Simulation summary

At the r²SCAN level, Sc3Pt4 [R-3] shows a bandgap calculated with spin–orbit coupling (SOC) of 0.00 eV.

At the r2SCAN+rVV10 level, a film of cubic CaF₂ (110) on tetragonal RbAgO (110) shows a W_sep of 0.748 J/m², a minimum interfacial distance of 2.37 Å and an interface dipole (ID) of 1.16 eV.

At the r²SCAN level, a (112̄1) slab of ErPtIn [P6̄2m, No. 189] (PtIn termination above Er and, on the other side, 2 Pt termination above 2 Er) shows a mean surface energy γ of 1.20 J/m² and a mean surface stress (fxx + fyy)/2 (tension positive) of 1.4 N/m.

At the N12-SX level, KRbNaBiF6 [F-43m] shows a calculated band gap of 6.48 eV.

According to r2SCAN+rVV10, CsYCdSe₃ [Cmcm, No. 63] has a hole effective mass along the a axis of 0.36 mₑ, an effective mass of holes in the c direction of 1.6 mₑ and a hole effective mass along b of 3.6 mₑ.

According to SevenNet-l3i5 (machine-learned potential), TaGaF₆ [Fm3̄m, No. 225] has a wavenumber of the lowest-lying optical phonon at the Brillouin zone centre (negative if imaginary) of 34.51 cm⁻¹.

At the r2SCAN+rVV10 level, InGeF₃ [P2₁/m, No. 11] shows a ΔE(VB1–VB2) of 0.00 eV.

At the HSE level, CrVSiO₅ [C2/c, No. 15] shows a mean atomic volume of 10.9 Å³/atom.